Crystal; Symmetry; Theory; Cu 3d PDOS at EF (states/eV/Cu atom); Au 5d PDOS at EF (states/eV/Au atom); Sb 5s PDOS at EF (states/eV/Sb atom); Sb 5p PDOS at EF (states/eV/Sb atom)
CuAu6Sb; #123; r2SCAN; 0.10; 0.098; 0.040; 0.57